Simulation summary

[r²SCAN] tetragonal BaIrZnGa2 [P4/mmm], (001) facet, outermost layer a half layer of BaZn, subsurface IrGa2: WF = 2.8 eV
[r²SCAN] tetragonal ordered CoGa0.5Al0.5 [P4/mmm], (001) facet, outermost layer GaAl, subsurface 2 Co: WF = 4.1 eV
[r²SCAN] WAl4 [Cm], (021) surface, ending in Al over Al and Al: WF = 4.3 eV
[r²SCAN] L12 Zr3In, (110) facet, outermost layer a half layer of ZrIn, subsurface 2 Zr: WF = 3.9 eV
[r²SCAN] Heusler Fe2MnSi, (331) facet: WF = 4.2 eV
[DFT-LDA] Ti4CoBi2 [I4/mcm], (101) surface, 4.4 Å film: WF = 4.4 eV
[GGA-PBEsol] orthorhombic ScMoBC [Cmcm], (111) facet: WF = 4.0 eV
[HSE12s] monoclinic ScPdAu4 [C2/m], (010) facet, film thickness 17.3 Å: WF = 4.7 eV
[r2SCAN+rVV10] rhombohedral Sn4Bi2P [R-3m], (10-11) facet, film thickness 7.4 Å: WF = 4.2 eV
[r²SCAN] Ra2AuO3, slab cut parallel to the (001) plane, roughly 13 angstroms thick, using the ordered phase's crystallographic axes, outermost radium atoms replaced by calcium: WF = 2.8 eV
[r²SCAN] hexagonal Ti5Si3B [P63/mcm], (0001) facet, outermost layer a half layer of Ti2B, subsurface Ti3Si3: WF = 3.4 eV
[r²SCAN] trigonal ditantalum nitride [P-31m], (0001) facet: WF = 4.8 eV
[r²SCAN] tetragonal SrAu2Si2 [I4/mmm], (001) facet, outermost layer Si, subsurface 2 Au: WF = 4.7 eV
[GGA-PBEsol] tetragonal MoFeRhNi [I-4m2], (100) facet, film thickness 9.1 Å: WF = 4.7 eV
[GGA-PBEsol] tetragonal Hf3Ge2 [P4/mbm], (111) facet: WF = 4.2 eV
[r2SCAN+rVV10] LaI [P63/mmc], (10-10) surface, ending in I over 2 La: WF = 2.6 eV
[SOGGA] hexagonal MgYAl [P63/mmc], (10-10) facet, film thickness 8.7 Å: WF = 3.5 eV
[r²SCAN] hexagonal Ti3V2Ge3 [P63/mcm], (0001) facet: WF = 3.7 eV
[r2SCAN+SOC] HfTaS2Se2, atomically thin sheet, both in-plane lattice constants changed by +4.8%: WF = 5.0 eV
[r²SCAN] rhombohedral Co3Ge2S2 [R-3m], (0001) facet: WF = 5.3 eV
[r²SCAN] tetragonal BeZnSn2As4 [I-42m], (110) facet, outermost layer a half layer of As, subsurface 2 Sn: WF = 4.6 eV
[r²SCAN] monoclinic Ir4Si5 [P21/m], (001) facet, outermost layer Si, subsurface Ir: WF = 4.7 eV
[r²SCAN] trigonal Ti6Ge2C [P-3m1], (0001) facet: WF = 4.5 eV
[r2SCAN+rVV10] trigonal Mg8Bi7 [P-3m1], (10-11) facet: WF = 4.1 eV
[HSE] rhombohedral MgScS2 [R-3m], (11-20) facet, film thickness 5.4 Å: WF = 2.8 eV
[r²SCAN] tetragonal ZrCuH [P4/nmm], (112) facet: WF = 3.0 eV
[r²SCAN] tetragonal Cu5Au4Al [P4/m], (121) facet: WF = 4.9 eV
[r²SCAN] monoclinic TiAl5 [P2/m], (111) facet: WF = 4.2 eV
[r²SCAN] tetragonal HfNiGe2 [P4/nmm], (100) facet, film thickness 9.5 Å: WF = 4.4 eV
[r²SCAN] orthorhombic Sc2Zr [Cmcm], (100) facet: WF = 3.1 eV
[r²SCAN] tetragonal LiGe [I41/amd], (001) facet: WF = 3.4 eV
[r²SCAN] tetragonal Mg2Pt [I4/mcm], (211) facet: WF = 3.9 eV